First-principles data

We ran r²SCAN on RhPtAuIn in Pmmm and found that its elastic constant (C44) is 60.0 GPa, its elastic constant (C55) is 76.3 GPa and its elastic constant (C66) is 81.5 GPa. When MgNi₄O₈ in R-3m (evaluated at temperature T = 600 K) is calculated with r2SCAN+U, the lattice thermal conductivity within one 100 nm grain (a) is 14 W/(m K), the lattice thermal conductivity within one 100 nm grain (b) is 14 W/(m K) and the lattice thermal conductivity within one 100 nm grain (c) is 2.8 W/(m K). We ran PET-OMAD-S (machine-learned potential) on Ti2SiC in P63/mmc and found that its energy of formation is -0.90 eV per atom. When tribarium tungstate (Ba₃WO₆) in R-3 is calculated with PET-OMat-S (machine-learned potential), the shear modulus (Hill average) is 25.64 GPa, the Young's modulus (Hill average) is 69.54 GPa, the elastic constant C11 is 124.2 GPa, the elastic constant C12 is 59.58 GPa, the elastic constant C13 is 61.77 GPa and the elastic constant C33 is 110.9 GPa. We ran r²SCAN on β-lead(IV) oxide (remark: In frozen waves, with the same functional and other k-points, the mode nearest to the one at 19 cm⁻¹ lies at 35, so that frequency is doubtful) and found that its highest mode slope is 8.6 cm-1/GPa, its highest mode Gruneisen parameter is 1.80, its least Gruneisen parameter of modes from 50 cm-1 is -1.7 and its bulk modulus is 134 GPa. When it is measured, the bulk modulus is 170 GPa. We ran BSE on r2SCAN on CsCuO2F4 in C2/m and found that its linear dichroism of the O K edge is 19.70 Mb and its depth of the O K edge's first peak under the conduction band by the Bethe-Salpeter equation is 3.5 eV. We ran r²SCAN on Ag₃Pd₂Y in P6/mmm and found that its states at the Fermi level per eV per atom of its element (Y 4d) is 0.66, its states at the Fermi level per eV per atom of its element (Pd 4d) is 0.15 and its states at the Fermi level per eV per atom of its element (Ag 4d) is 0.058. When CoO₃V in P-1 is calculated with r2SCAN+U, the elastic constant (C45) is 2.5 GPa, the elastic constant (C46) is -0.5 GPa and the elastic constant (C56) is -4.7 GPa. We ran r²SCAN on CuLaO₆RuSr in Pc and found that its energy above hull is 5 meV/atom, its cohesive energy is 5.48 eV/atom and its density is 6.59 g/cm³. We ran HSE06 on 21H-SiC in P3m1 and found that its computed band gap is 2.49 eV. Measurements on SiC (hexagonal, P63mc) find a band gap of 3.26 eV. When AuBe₂ in Fd-3m is calculated with r²SCAN, the shear modulus is 85 GPa and the Young's modulus is 216 GPa. When LaZn4Ge3 in P4/mmm is calculated with r²SCAN, the mean Bader charge (La) is 1.52 e, the mean Bader charge (Zn) is 0.16 e and the mean Bader charge (Ge) is -0.73 e.